DFT results

- GdBi2AuO6 [P2/m], at 600 K: r2SCAN cubic-to-harmonic force ratio in percent at classical thermal displacements 22, 4ph percentage of the scattering rate of heat-carrying modes 12, coherence contribution to lattice thermal conductivity in percent 17
- Y5Ge4 [Cmce], at 300 K: r2SCAN cubic-to-harmonic force ratio in percent at classical thermal displacements 17, 4ph percentage of the scattering rate of heat-carrying modes 8, coherence contribution to lattice thermal conductivity in percent 12
- FO3ScTe [Pnna], T/K = 300: r2SCAN cubic-to-harmonic force ratio in percent at classical thermal displacements 17, 4ph percentage of the scattering rate of heat-carrying modes 11, coherence contribution to lattice thermal conductivity in percent 27
- Ni9O10 [P-1], T/K = 600: r2SCAN+U cubic-to-harmonic force ratio in percent at classical thermal displacements 24, 4ph percentage of the scattering rate of heat-carrying modes 7
- BO3Y [P-1], T/K = 300: r2SCAN cubic-to-harmonic force ratio in percent at classical thermal displacements 13, 4ph percentage of the scattering rate of heat-carrying modes 10, coherence contribution to lattice thermal conductivity in percent 13
- YAgW2O8 [C2/m], at 600 K: r2SCAN cubic-to-harmonic force ratio in percent at classical thermal displacements 20, 4ph percentage of the scattering rate of heat-carrying modes 19, coherence contribution to lattice thermal conductivity in percent 54
- SrSiO3 [Pna21], at 600 K: r2SCAN cubic-to-harmonic force ratio in percent at classical thermal displacements 19, 4ph percentage of the scattering rate of heat-carrying modes 23, coherence contribution to lattice thermal conductivity in percent 20
- L11 CuPt [R-3m], T/K = 300: r2SCAN cubic-to-harmonic force ratio in percent at classical thermal displacements 18, 4ph percentage of the scattering rate of heat-carrying modes 10, coherence contribution to lattice thermal conductivity in percent 1
- gallogermanate iodide sodalite (Ga3Ge3INa4O12), T/K = 300: r2SCAN cubic-to-harmonic force ratio in percent at classical thermal displacements 17, 4ph percentage of the scattering rate of heat-carrying modes 16, coherence contribution to lattice thermal conductivity in percent 17
- Sr2YbNbO6 [P21/c], at 300 K: r2SCAN cubic-to-harmonic force ratio in percent at classical thermal displacements 16, 4ph percentage of the scattering rate of heat-carrying modes 9, coherence contribution to lattice thermal conductivity in percent 15
- Ba4S2SeTe [P2/m], T/K = 300: r2SCAN+rVV10 cubic-to-harmonic force ratio in percent at classical thermal displacements 19, 4ph percentage of the scattering rate of heat-carrying modes 8, coherence contribution to lattice thermal conductivity in percent 4
- BeHgS2 [I-42d], T/K = 600: r2SCAN cubic-to-harmonic force ratio in percent at classical thermal displacements 29, 4ph percentage of the scattering rate of heat-carrying modes 32, coherence contribution to lattice thermal conductivity in percent 26
- AsMgNa [P4/nmm], T/K = 300: r2SCAN cubic-to-harmonic force ratio in percent at classical thermal displacements 19, 4ph percentage of the scattering rate of heat-carrying modes 21, coherence contribution to lattice thermal conductivity in percent 6
- Ba3N2O12Si6 [P-3], T/K = 600: r2SCAN cubic-to-harmonic force ratio in percent at classical thermal displacements 19, 4ph percentage of the scattering rate of heat-carrying modes 14, coherence contribution to lattice thermal conductivity in percent 30
- PbCrO(BO3) [Pnma], at 300 K: r2SCAN+U cubic-to-harmonic force ratio in percent at classical thermal displacements 13, 4ph percentage of the scattering rate of heat-carrying modes 7, coherence contribution to lattice thermal conductivity in percent 4
- NiSnTh [F-43m], T/K = 300: r2SCAN cubic-to-harmonic force ratio in percent at classical thermal displacements 14, 4ph percentage of the scattering rate of heat-carrying modes 7, coherence contribution to lattice thermal conductivity in percent 2
- Mg3MoO6 [R-3], T/K = 300: r2SCAN cubic-to-harmonic force ratio in percent at classical thermal displacements 16, 4ph percentage of the scattering rate of heat-carrying modes 8, coherence contribution to lattice thermal conductivity in percent 28
- inverse spinel Ga2NiO4 [Imma], T/K = 600: r2SCAN+U cubic-to-harmonic force ratio in percent at classical thermal displacements 22, 4ph percentage of the scattering rate of heat-carrying modes 7, coherence contribution to lattice thermal conductivity in percent 4
- Li4Al3Ge3O12Cl [P-43n], at 600 K: r2SCAN cubic-to-harmonic force ratio in percent at classical thermal displacements 22, 4ph percentage of the scattering rate of heat-carrying modes 16, coherence contribution to lattice thermal conductivity in percent 19
- Er2SiO4S [Cmce], at 300 K: r2SCAN cubic-to-harmonic force ratio in percent at classical thermal displacements 13, 4ph percentage of the scattering rate of heat-carrying modes 5, coherence contribution to lattice thermal conductivity in percent 12